r2SCAN gives NaCa2PuS4 in P2/m an EFG tensor eigenvalue Vzz for Na of -0.046 ×10²¹ V/m², an EFG asymmetry (Na) of 0.30, an abs(CQ) for Na of 0.115 MHz and a highest-frequency Na NQR line of 0.059 MHz.

r2SCAN gives CaAcPH2 in Cmcm an EFG tensor eigenvalue Vzz for Ca of 2.07 ×10²¹ V/m², an EFG asymmetry (Ca) of 0.15, an abs(CQ) for Ca of 2.04 MHz, a highest-frequency Ca NQR line of 0.437 MHz, an EFG tensor eigenvalue Vzz for Ac of -15.6 ×10²¹ V/m² and an EFG asymmetry (Ac) of 0.17.

r2SCAN+rVV10 gives Rb2LiInAs2 in Ibam an EFG tensor eigenvalue Vzz for As of -13.6 ×10²¹ V/m², an EFG asymmetry (As) of 0.19, an abs(CQ) for As of 102 MHz and a highest-frequency As NQR line of 51.4 MHz.

r2SCAN gives Ca2HfPt4Si3 in P-4m2 an EFG tensor eigenvalue Vzz for Ca of 0.97 ×10²¹ V/m², an EFG asymmetry (Ca) of 0.94, an abs(CQ) for Ca of 0.954 MHz, a highest-frequency Ca NQR line of 0.185 MHz, an EFG tensor eigenvalue Vzz for Hf of 7.11 ×10²¹ V/m² and an EFG asymmetry (Hf) of 0.00.